{"formula": "Mg3O9Y4", "sg": "R32, no. 155", "xc": "r²SCAN", "strain at the best match to Si(111) that keeps its symmetry [%]": 19.9, "smallest cell that fits Si(111) within 2% [Å²]": 244, "strain at the best simple match to Si(111) that keeps its symmetry [%]": 20.1, "strain at the best simple match to Si(111) [%]": 20.1}